## NiAs-type TiSe (P63/mmc), +2% biaxial strain in the (11-20) plane
HSE06 results
wavenumber of the lowest-lying optical phonon at the Brillouin zone centre (negative if imaginary): 168.3 cm-1

## CoCuNi$_4$Al$_8$ (P2/m)
MACE-MPA-0 (machine-learned potential) results
wavenumber of the lowest-lying optical phonon at the Brillouin zone centre (negative if imaginary): 118.3 cm-1

## GeIn4STe6 (P-3m1), on the lattice of GeSc4STe6
rVV10 results
wavenumber of the lowest-lying optical phonon at the Brillouin zone centre (negative if imaginary): -64.58 cm-1

## lithium aluminum iodide (LiAlI$_4$) (I$\bar{4}$)
PBEsol results
wavenumber of the lowest-lying optical phonon at the Brillouin zone centre (negative if imaginary): 28.01 cm-1

## β-gallium sesquiselenide
PBEsol results
wavenumber of the lowest-lying optical phonon at the Brillouin zone centre (negative if imaginary): 51.19 cm-1

## ordered ZnSnAs$_{1.5}$Sb$_{0.5}$ (C2)
r2SCAN results
wavenumber of the lowest-lying optical phonon at the Brillouin zone centre (negative if imaginary): 60.34 cm-1

## Zr$_2$Ta$_2$Cu (I4/mmm)
PET-OMAD-S (machine-learned potential) results
wavenumber of the lowest-lying optical phonon at the Brillouin zone centre (negative if imaginary): 89.43 cm-1

## Y$_2$ZrP$_3$ (I4/mmm)
MACE-MPA-0 (machine-learned potential) results
wavenumber of the lowest-lying optical phonon at the Brillouin zone centre (negative if imaginary): 96.33 cm-1

## SnGeS4 (Cmmm)
SevenNet-0 (machine-learned potential) results
wavenumber of the lowest-lying optical phonon at the Brillouin zone centre (negative if imaginary): -68.05 cm-1

## LaCd (Cmcm)
PBEsol results
wavenumber of the lowest-lying optical phonon at the Brillouin zone centre (negative if imaginary): 61.27 cm-1

## ordered Cd$_{0.5}$Hg$_{0.25}$Zn$_{0.25}$Te (Pmm2)
N12 results
wavenumber of the lowest-lying optical phonon at the Brillouin zone centre (negative if imaginary): 25.59 cm-1

## zirconium trialuminide (ZrAl$_3$) (Pm$\bar{3}$m), external pressure of 12 GPa
r2SCAN results
wavenumber of the lowest-lying optical phonon at the Brillouin zone centre (negative if imaginary): 252.3 cm-1